First-principles data

r2SCAN+rVV10 predicts that the (105) facet of MoCr2Mn2 (I4/mmm, no. 139) has an E_vac − E_F of 4.7 eV.
MACE-MPA-0 (machine-learned potential) gives AlPO4 (P6222, no. 180) a heat of formation of -2.8 eV per atom. Measurements on AlPO4 (hexagonal, P3121) find a formation enthalpy of -1733 kJ/mol (298 K).
r2SCAN+rVV10 predicts that TiWO5 (P-1) (no spin) has a density of 6.54 g/cm³ and an atomization energy per atom of 6.70 eV per atom.
HSE06+D3 predicts that GaSF (R3m, no. 160) (under 2 GPa) has a calculated lowest direct band-gap energy E_dir of 4.710 eV.
r²SCAN gives ScRuP (Pnma) a Sc 3d partial density of states at the Fermi level per eV per Sc atom of 0.38, a Ru 4d partial density of states at the Fermi level per eV per Ru atom of 0.42 and a P 3p partial density of states at the Fermi level per eV per P atom of 0.13.
r²SCAN predicts that CaNb(BO3)2 (R-3, no. 148) has an elastic shear modulus of 50.4 GPa, an elastic modulus of 134 GPa, a Poisson's ratio of 0.32, a density of 3.76 g/cm³, a modulus of hydrostatic compression of 120 GPa and a universal anisotropic index of 1.5.
r²SCAN predicts that ordered YZnGe0.5Si0.5 (Pmmn, no. 59) has a C_abs/V of a small sphere in water (400–700 nm) of 14 μm²/μm³ and a C_abs/V of a small sphere in water (700–1350 nm) of 6.7 μm²/μm³.
r²SCAN gives SrCa2V2O8 (R-3) a square root of the c-axis mean-square displacement (MSD) of Sr at 298 K of 0.073 angstrom, a Sr RMS displacement ⊥ c at 298 K of 0.148 angstrom, a square root of the c-axis mean-square displacement (MSD) of Ca at 298 K of 0.083 angstrom, a Ca RMS displacement ⊥ c at 298 K of 0.096 angstrom, a square root of the c-axis mean-square displacement (MSD) of V at 298 K of 0.070 angstrom and a V RMS displacement ⊥ c at 298 K of 0.077 angstrom.
HSE06+SOC gives holes in In6WO12 (R-3) (remark: The holes are so heavy that they may hop rather than move in bands, which the calculation assumes) a thermopower S with 1e+18 carriers/cm³ at 600 K of 867 μV K⁻¹, a thermopower S with 1e+19 carriers/cm³ at 600 K of 669 μV K⁻¹, a thermopower S with 1e+20 carriers/cm³ at 600 K of 471 μV K⁻¹ and a thermopower S with 1e+21 carriers/cm³ at 600 K of 275 μV K⁻¹.
r2SCAN+rVV10 predicts that Na2CePrSe4 (P2/m, no. 10) (remark: 4f levels left out) has an E_hull of 0.0 meV/atom, a density of 4.88 g/cm³ and a net magnetic moment excluding Pr 4f moments of 0.00 μB per formula unit.
r2SCAN+SOC predicts that FeCoIr6 (P4/mmm, no. 123) has a MAE density of 1.71 MJ/m³ and a MAE of 0.58 meV per magnetic atom.
r2SCAN+rVV10 shifted to the HSE06 gap predicts that CsBiSeS (R3m) has a calculated absorption onset relative to the band gap of 0.66 eV, an energy at which direct absorption first reaches 10 per micrometre of 2.71 eV, a direct contribution to the absorption coefficient at 589 nm of 0.00 per μm and an ideal PCE at 0.5 μm absorber thickness (direct transitions only) of 11.3 %.
r2SCAN+rVV10 gives LiSc6RhBr12 (R-3, no. 148) a heat of formation of -1.7 eV per atom.
r²SCAN predicts that ZnGeF6 (R-3, no. 148) (calculated at 300 K) has a lattice thermal conductivity along the a axis of 5.0 W/m-K, a b-axis lattice thermal conductivity of 5.0 W/m-K and a κ_L along c of 6.9 W/m-K.
r²SCAN predicts that LaAlGe2 (Cmcm, no. 63) has a L* value of 81, a CIE a* of 0.00, a color parameter b* of 0.00 and a CIELAB chroma C* of 0.00.
a dielectric-dependent hybrid+SOC gives the interface of LaScO3 with Sr0.5Ba0.5TiO3, (001) orientation, at the in-plane lattice constant of LaScO3 a valence band offset ΔE_v (positive if lower in the second layer) of -0.449 eV, a calculated band gap E_g of the first layer of 6.168 eV and a calculated band gap E_g of the second layer of 3.129 eV.
r2SCAN with HSE06 band edges gives F(Se) in ullmannite-type IrSbSe (remark: further charges may be stable) an E(+/0) - E_VBM of 1.46 eV, an E_CBM - E(+/0) of 0.45 eV, an E(0/-) - E_VBM of 1.66 eV and an E_CBM - E(0/-) of 0.24 eV.
r2SCAN+U predicts that CuCrF5 (C2/m, no. 12) has a V_zz(Cu) of -18.5 ×10²¹ V/m², an electric field gradient asymmetry η at the copper nucleus of 0.01, an abs(C_Q) for Cu of 98.5 MHz, a max. NQR freq. (Cu) of 49.2 MHz, a V_zz(Cr) of 1.09 ×10²¹ V/m² and an electric field gradient asymmetry η at the chromium nucleus of 0.24.
r²SCAN predicts that RbSrTiNbO6 (Cm) has a heat of formation of -3.1 eV per atom.
r²SCAN predicts that α-BaCaAlF7 has a K/G of 2.27, a longitudinal speed of sound of 5.13 km s⁻¹, a v_t of 2.70 km s⁻¹, an average sound speed v_avg of 3.02 km s⁻¹, a T_Debye of 378 K and a minimal lattice thermal conductivity (k_min) of 1.0 W/m-K.
r²SCAN predicts that Y3Pt12Sb (P4/mmm, no. 123) has a C_abs/V of a small sphere in water (400–700 nm) of 8.9 μm²/μm³ and a C_abs/V of a small sphere in water (700–1350 nm) of 4.4 μm²/μm³.
r²SCAN predicts that Ti2V3C4 (C2/m, no. 12) has an electron-phonon coupling strength of 0.41, a share of the total EPC constant due to the three lowest-frequency phonon branches of 24 %, a SC transition temperature (Tc) of 0.85 K, an anisotropic superconducting transition temperature of 2.6 K, a McMillan superconducting critical temperature of 1.0 K and an Allen–Dynes T_c of 1.0 K.
r²SCAN predicts that the (023) facet of Ti4BN2 (Cmcm, no. 63) has a specific surface energy of 2.4 J m⁻².
AK13 predicts that CsLiI2 (Immm) has an average electron effective mass of 0.83 m0.
r2SCAN+rVV10 gives C3H5N4NaO6 (P21/c, no. 14) a 2p-projected electron count per C site in the occupied bands of 2.7, an occupied C 2p band centre relative to the VBM of -5.18 eV, a 2p-projected electron count per O site in the occupied bands of 4.5, an occupied O 2p band centre relative to the VBM of -3.26 eV, a 2p-projected electron count per N site in the occupied bands of 2.7 and an occupied N 2p band centre relative to the VBM of -6.96 eV.
r2SCAN+D3(BJ) gives the (11-20) surface of MgBe2Zn2S5 (R3m) (7.3 Å film) (remark: doubtful: it includes the strain energy of another functional's geometry) a specific surface energy of 0.6 J m⁻².
r²SCAN predicts that RbCuPu2S4 (Cmcm, no. 63) has an E_hull of 0.0 meV/atom, an atomization energy per atom of 4.63 eV per atom, a density of 6.46 g/cm³ and a ΔE_f with SOC of -1.733 eV per atom.
GGA-PBEsol gives AuPd2Zn (P4/mmm, no. 123) a volume per atom of 15 A^3/atom.
r²SCAN gives BaGd2PdO5 (P4/mbm, no. 127) (calculated at 300 K) a frequency ω at which the normalized cumulative κ_L of 100 nm grains reaches 50% of 82 cm-1 and a frequency ω at which the normalized cumulative κ_L of 100 nm grains reaches 90% of 330 cm-1.
r2SCAN+rVV10 predicts that the monolayer WSe2/Pb(111) interface has an unrelaxed separation energy per unit area of 0.398 J m⁻², an interlayer distance of 3.416 angstrom and a contact work function of 3.738 eV.
r2SCAN+U+rVV10 gives Mo2NCl8 (P2/c, no. 13) a second-order elastic constant C46 of -0.9 GPa.
r²SCAN gives the (1-10) facet of Gd2Mo4O15 (P-1, no. 2) (O-terminated, with Gd and O beneath) an isotropic surface stress f (tensile positive) of 0.5 N/m.